Crystal; Space group; Method; Remark; Result
MnP-type nickel monosilicide; -; PET-OMAD-S (machine-learned potential); -; "unit-cell volume (Z = 4) 94.60 Å³; volume per atom 11.83 Å³"
MgAg2TiSe4; I-4; SOGGA; -; "unit cell volume 400.0 Å³; number of atoms in the cell 16; volume per atom 25.00 Å³"
Sc2CF2; P-3m1; PBEsol; -; volume of the conventional unit cell (Z = 1) 63.73 Å³
Ba2LaSbO6; Fm-3m; r²SCAN; -; volume of the unit cell (40 atoms) 651.2 Å³
Cu12Sn2SiGe; Fmm2; PBE; -; "volume of the unit cell 870.7 Å³; number of formula units Z 4"
ZnCd₂S₃; I-4m2; Stillinger-Weber (force field); -; "cell volume V 276.0 Å³; number of atoms in the cell 12; volume per atom 23.00 Å³"
Mg₃Hg₃SeS₅; P31m; MACE-MPA-0 (machine-learned potential); -; volume of the unit cell (Z = 1) 309.0 Å³
PtPdZr₂Ge₂; Pmc2₁; PBEsol; -; "unit-cell volume 201.0 Å³; number of formula units Z 2"
ZrTiCl4F2; I4/mmm; r²SCAN; -; "cell volume 399.4 Å³; number of atoms in the cell 16"
L12 MnPt3; Pm-3m; r²SCAN; -; "unit cell volume (Z = 1) 59.72 Å³; volume per atom 14.93 Å³"
DyCuOSe; P4/nmm; r2SCAN+rVV10; -; "volume of the conventional unit cell 128.0 Å³; number of formula units Z 2; volume per atom 16.00 Å³"
Sc₄C₃; I-43d; r²SCAN; -; unit cell volume (28 atoms) 375.8 Å³
AlGaAsSb; P3m1; MACE-MPA-0 (machine-learned potential); -; "volume of the unit cell 423.9 Å³; number of formula units Z 4; volume per atom 26.49 Å³"
Mo₃WNbTa₃; Cmm2; PET-OMAD-S (machine-learned potential); -; "volume of the conventional unit cell 262.3 Å³; number of formula units Z 2"
chromium(III) telluride (Cr₂Te₃); P-31c; PBEsol; -; "cell volume 473.2 Å³; number of atoms in the cell 20; volume per atom 23.66 Å³"
MoCu; Amm2; PBEsol; -; "cell volume 216.3 Å³; number of atoms in the cell 16"
Zr₄CN₃; Pm-3m; PBEsol; -; "unit cell volume 96.33 Å³; number of atoms in the cell 8"
ferrous selenide (FeSe); P6₃/mmc; LDA; doubtful: it relaxed to a cell whose proportions differ from the given one's by over 8%; cell volume (Z = 2) 53.83 Å³
Hf3Rh4Ni; P4/mmm; PBEsol; -; "cell volume V 124.6 Å³; number of atoms in the cell 8; volume per atom 15.57 Å³"
Bi₂Sb₂Se₃Te₃; Cm; PET-OMat-S+D3(BJ) (machine-learned potential); -; unit-cell volume (20 atoms) 600.2 Å³
LuCN; C2/m; r²SCAN; -; "unit cell volume 157.2 Å³; number of formula units Z 4; volume per atom 13.10 Å³"
NbNaOH₃; P-1; WC; -; "volume of the conventional unit cell 133.8 Å³; number of atoms in the cell 12"
PtMn₃; Pm-3n; PET-OMat-S (machine-learned potential); not the ground state; "unit-cell volume 108.9 Å³; number of formula units Z 2"
NbSnO₃; R3m; r²SCAN; -; "cell volume (hexagonal axes) 205.1 Å³; number of formula units Z 3"